{"formula": "tetragonal PrMo2Si2C", "sg": "P4/mmm, tetragonal", "xc": "MACE-MPA-0 (machine-learned potential)", "unit-cell volume (Z = 1) [Å³]": 98.62}
{"formula": "TaNiCuAl", "sg": "F-43m", "xc": "HSE06", "unit-cell volume (Z = 4) [Å³]": 215.9}
{"formula": "orthorhombic Pd3Au", "sg": "Pmm2, orthorhombic", "xc": "EAM (force field)", "unit-cell volume (4 atoms) [Å³]": 61.41, "volume per atom [Å³]": 15.35}
{"formula": "TiSn3S4TeSe3", "sg": "R3m", "xc": "LDA", "unit-cell volume (hexagonal axes, Z = 3) [Å³]": 862.3}
{"formula": "GeSc2Sb2Te7", "sg": "P3m1", "xc": "LDA", "unit-cell volume (12 atoms) [Å³]": 346.7}
{"formula": "monoclinic MgCd5S4Te2", "sg": "Cm, monoclinic", "xc": "r2SCAN", "unit-cell volume (24 atoms) [Å³]": 671.9, "volume per atom [Å³]": 28.00}
{"formula": "AcTh2P2", "sg": "P4/nmm", "xc": "r2SCAN", "unit-cell volume [Å³]": 597.8, "number of atoms in the cell": 20}
{"formula": "half-Heusler lithium zinc phosphide", "xc": "PBEsol", "unit-cell volume (12 atoms) [Å³]": 182.7, "volume per atom [Å³]": 15.22}
{"formula": "tetragonal KLiPt", "sg": "P4/nmm, tetragonal", "xc": "r2SCAN", "unit-cell volume [Å³]": 140.1, "number of formula units Z": 2}
{"formula": "triclinic CsPbO(CO3)", "sg": "P1, triclinic", "xc": "r2SCAN", "unit-cell volume (14 atoms) [Å³]": 237.4}
{"formula": "trigonal ZnCd3STe3", "sg": "P3m1, trigonal", "xc": "N12", "unit-cell volume [Å³]": 245.5, "number of formula units Z": 1}
{"formula": "tetragonal Cs3Li2Tl3Br12", "sg": "P-4m2, tetragonal", "xc": "r2SCAN+rVV10", "unit-cell volume (20 atoms) [Å³]": 639.0}
{"formula": "orthorhombic RbSb", "sg": "P2_12_12_1, orthorhombic", "xc": "PBE", "unit-cell volume (Z = 8) [Å³]": 718.9}
{"formula": "orthorhombic CaCu2O3", "sg": "Pmmn, orthorhombic", "xc": "r2SCAN", "unit-cell volume (Z = 2) [Å³]": 146.2, "volume per atom [Å³]": 12.18}
{"formula": "hexagonal PrNi5", "sg": "P6/mmm, hexagonal", "xc": "r2SCAN", "unit-cell volume [Å³]": 83.16, "number of atoms in the cell": 6, "volume per atom [Å³]": 13.86}
{"formula": "tetragonal PbCl2F", "sg": "I4/mmm, tetragonal", "xc": "r2SCAN", "unit-cell volume [Å³]": 518.4, "number of atoms in the cell": 16}
{"formula": "orthorhombic LiAlPb2O6", "sg": "Pmm2, orthorhombic", "xc": "PBE", "unit-cell volume (10 atoms) [Å³]": 140.5}
{"formula": "monoclinic Sn3Se3S", "sg": "P2_1/m, monoclinic", "xc": "r2SCAN", "unit-cell volume [Å³]": 381.1, "number of atoms in the cell": 14}
{"formula": "trigonal CaPb2Bi2", "sg": "P-3m1, trigonal", "xc": "PBEsol", "unit-cell volume (5 atoms) [Å³]": 173.5, "volume per atom [Å³]": 34.69}
{"formula": "monoclinic Cd2RuCl6", "sg": "C2/m, monoclinic", "xc": "r2SCAN", "unit-cell volume [Å³]": 438.8, "number of atoms in the cell": 18, "volume per atom [Å³]": 24.38}
{"formula": "hexagonal CaNi3Zn2", "sg": "P6/mmm, hexagonal", "xc": "r2SCAN", "unit-cell volume (Z = 1) [Å³]": 87.24}
{"formula": "monoclinic LaAu3SiAl", "sg": "P2/m, monoclinic", "xc": "PET-OMat-S (machine-learned potential)", "unit-cell volume [Å³]": 119.2, "number of atoms in the cell": 6, "volume per atom [Å³]": 19.86}
{"formula": "rhombohedral AuSn2Sb", "sg": "R-3m, rhombohedral", "xc": "PET-OMat-S (machine-learned potential)", "unit-cell volume (hexagonal axes) [Å³]": 318.1, "number of formula units Z": 3}
{"formula": "VO2", "sg": "P21/c", "xc": "PBE", "unit-cell volume (12 atoms) [Å³]": 112.1}
{"formula": "Au3Ag6Sn2Bi", "sg": "P3m1", "xc": "PBEsol", "unit-cell volume [Å³]": 228.9, "number of atoms in the cell": 12}
{"formula": "tetragonal Cs4KCuO2Te", "sg": "P4/mmm, tetragonal", "xc": "GAM", "unit-cell volume [Å³]": 352.7, "number of formula units Z": 1}
{"formula": "rock-salt rubidium iodide", "xc": "r2SCAN+rVV10", "unit-cell volume [Å³]": 389.4, "number of formula units Z": 4, "volume per atom [Å³]": 48.67}
{"formula": "Sc4B", "sg": "P-3m1", "xc": "r2SCAN", "unit-cell volume [Å³]": 203.5, "number of atoms in the cell": 10}
{"formula": "InAl3As4", "sg": "I-42m", "xc": "PBE0", "unit-cell volume (16 atoms) [Å³]": 385.8}
{"formula": "orthorhombic PbFeO(BO3)", "sg": "Pnma, orthorhombic", "xc": "vdW-DF-cx", "unit-cell volume (Z = 4) [Å³]": 338.5}
{"formula": "TiZrZn2", "sg": "Fm-3m", "xc": "SOGGA", "unit-cell volume (16 atoms) [Å³]": 261.0, "volume per atom [Å³]": 16.31}
{"formula": "rhombohedral Ge13C3", "sg": "R3m, rhombohedral", "xc": "PBEsol", "unit-cell volume (hexagonal axes) [Å³]": 888.6, "number of atoms in the cell": 48}